Calculated properties

* LiBaAs (P6_3/mmc): PET-MAD-S 1.6 (machine-learned potential) cell volume 163.5 Å³, number of atoms in the cell 6
* BaHfN2 (P4/nmm): MS-B86bl cell volume 144.0 Å³, number of formula units Z 2
* Ni4GeSi3 (R3): r²SCAN cell volume (hexagonal axes) 276.8 Å³, number of formula units Z 3, volume per atom 11.53 Å³
* WMoNi2 (Pm): r²SCAN cell volume 51.88 Å³, number of atoms in the cell 4, volume per atom 12.97 Å³
* SnGe3Si9C (Cm): HSE cell volume (28 atoms) 551.6 Å³
* AgHg2InTe4 (I-4): HSEsol cell volume (16 atoms) 534.1 Å³, volume per atom 33.38 Å³
* Ag2LaSi2 (P4/mmm): DFT-LDA cell volume 93.45 Å³, number of atoms in the cell 5
* Rn (P63/mmc): rVV10 cell volume (2 atoms) 118.1 Å³
* In3AlPAs3 (R3m): DFT-LDA cell volume (hexagonal axes) 612.0 Å³, number of atoms in the cell 24
* Ge3As2Sb (C2/m): optPBE-vdW cell volume 637.2 Å³, number of formula units Z 4
* HgGeSb2 (I-42d): MACE-MPA-0 (machine-learned potential) cell volume 527.2 Å³, number of formula units Z 4, volume per atom 32.95 Å³
* Ni6Fe4CoPt (P1): MACE-MPA-0 (machine-learned potential) cell volume (12 atoms) 141.4 Å³
* TaNbCo6 (P4/mmm): DFT-LDA cell volume (8 atoms) 90.13 Å³, volume per atom 11.27 Å³
* monoclinic Ga2O3: r²SCAN cell volume 211.2 Å³, number of formula units Z 4
* ZnGaAlAs2S (Pmn21): HSE cell volume 263.4 Å³, number of formula units Z 2, volume per atom 21.95 Å³
* LiTlSnSb2 (P-4m2): GGA-PBE cell volume (Z = 1) 177.9 Å³